DFT results

When AuAg4Sn [P-1] is calculated with PET-MAD-S 1.6 (machine-learned potential), the unit cell volume is 110.9 Å³, the number of atoms in the cell is 6 and the volume per atom is 18.49 Å³.

When InScSe3 [P63/mmc] is calculated with MACE-MPA-0 (machine-learned potential), the unit cell volume is 273.3 Å³ and the number of formula units Z is 2.

We ran r²SCAN+U on trigonal CdCeCl6Na [P-31c, #163] and found that its unit cell volume (18 atoms) is 507.2 Å³ and its volume per atom is 28.18 Å³.

We ran r2SCAN on orthorhombic HNb2SnV [Ama2, #40] and found that its unit cell volume (Z = 4) is 291.4 Å³.

When Ge2NbO6 [P21/c] is calculated with r2SCAN, the unit cell volume is 781.9 Å³, the number of formula units Z is 8 and the volume per atom is 10.86 Å³.

When monoclinic Br11ClCs4Pb4 [Pm, #6] is calculated with LDA, the unit cell volume is 677.5 Å³ and the number of formula units Z is 1.

When monoclinic HfN3Nb2 [C2/m, #12] is calculated with PBEsol, the unit cell volume (24 atoms) is 259.7 Å³ and the volume per atom is 10.82 Å³.

When tetragonal Li6OsSm [P4/nmm, #129] is calculated with r2SCAN, the unit cell volume is 339.0 Å³ and the number of formula units Z is 2.

When orthorhombic Cu3PS2Se2 [Pmn21, #31] is calculated with r²SCANh, the unit cell volume (16 atoms) is 299.8 Å³.

When orthorhombic CsPdSe2Tl [Imm2, #44] is calculated with MACE-MPA-0 (machine-learned potential), the unit cell volume is 324.2 Å³, the number of formula units Z is 2 and the volume per atom is 32.42 Å³.

When inverse spinel Mn2FeO4 [Imma] is calculated with r²SCAN+U, the unit cell volume is 312.8 Å³, the number of atoms in the cell is 28 and the volume per atom is 11.17 Å³.

When cubic AuGaZr6 [Pm-3, #200] is calculated with r2SCAN, the unit cell volume is 166.0 Å³ and the number of atoms in the cell is 8.

When orthorhombic P2Zn [Pna21, #33] is calculated with vdW-DF-C09, the unit cell volume (12 atoms) is 235.5 Å³.

We ran PBEsol on hcp Pd [P63/mmc, #194] and found that its unit cell volume (2 atoms) is 29.36 Å³ and its volume per atom is 14.68 Å³.

We ran r2SCAN on tetragonal Ir2Nb [I41/amd, #141] and found that its unit cell volume (Z = 8) is 366.7 Å³.

We ran BEEF-vdW on cubic MnO6ReSr2 [Fm-3m, #225] (remark: doubtful) and found that its unit cell volume is 514.5 Å³, its number of formula units Z is 4 and its volume per atom is 12.86 Å³.